When As3NSc4 (space group No. 221) is calculated with DFT (PBEsol), the unit cell volume (Z = 1) is 143.3 Å³.
When BaGa2Sr3 (space group No. 26) is calculated with r2SCAN meta-GGA, the unit cell volume (12 atoms) is 470.2 Å³ and the volume per atom is 39.18 Å³.
When LiNH2SO3 (space group Pca21) is calculated with r2SCAN meta-GGA, the unit cell volume is 678.4 Å³ and the number of atoms in the cell is 64.
When BIr6Y2 (space group No. 225) is calculated with PET-MAD-S 1.6 (machine-learned potential), the unit-cell volume is 557.6 Å³, the number of atoms in the cell is 36 and the volume per atom is 15.49 Å³.